Computed values

Crystal  Symmetry  Case  Functional  Remark  (+1/−3) CTL above the VBM [eV]  (+1/−3) CTL below the CBM [eV]
La2OSeF2  R-3m  La vacancy, site 6c at 0 0 0.13  HSE06 hybrid DFT  further charges may be stable  1.09  2.67